r2SCAN gives Hf3NbO (space group Pm-3m, no. 221) a bulk elastic modulus of 162 GPa.
r2SCAN predicts that MoRhTi2 (space group P4/mmm, no. 123) has a NN Ti–Mo separation of 2.69 angstrom and a NN Ti–Rh separation of 2.69 angstrom.